First-principles data

rhombohedral Sc<sub>2</sub>Mg<sub>2</sub>Pd<sub>3</sub> (#166) was studied in r2SCAN meta-GGA, where its unit cell volume (hexagonal axes, Z = 3) equals 393.3 Å³.
hexagonal SrNi<sub>2</sub>Zn<sub>3</sub> (#191) was studied in LAK, where its unit cell volume (6 atoms) equals 104.0 Å³.
trigonal Ca<sub>2</sub>CdTe<sub>3</sub> (#164) was studied in r2SCAN meta-GGA, where its volume of the conventional unit cell (6 atoms) equals 186.5 Å³ and its volume per atom equals 31.08 Å³.
Within r2SCAN meta-GGA, SrGa2S4 (Fddd) is found to have a volume of the conventional unit cell of 5311 Å³, a number of formula units Z of 32 and a volume per atom of 23.71 Å³.
Within SevenNet-0 (machine-learned potential), tetragonal Nb<sub>2</sub>Se<sub>5</sub> (#139) is found to have a unit cell volume of 572.5 Å³ and a number of atoms in the cell of 14.
Within DFT (PBEsol), layered hexagonal AlN (P63/mmc) is found to have a unit cell volume of 39.06 Å³, a number of atoms in the cell of 4 and a volume per atom of 9.764 Å³.
Within r2SCAN meta-GGA, Mn3Ga2Al2 (C2/m) is found to have a cell volume V (Z = 2) of 197.8 Å³.
Within DFT (PBEsol), tetragonal Nb<sub>2</sub>OsB<sub>2</sub> (#128) is found to have a unit-cell volume (20 atoms) of 235.0 Å³.